Calculated properties

Crystal; Symmetry; Method; Volume of the conventional unit cell [Å³]; Number of atoms in the cell
Al6Zn2Co; P-62m; DFT-r2SCAN; 132.3; 9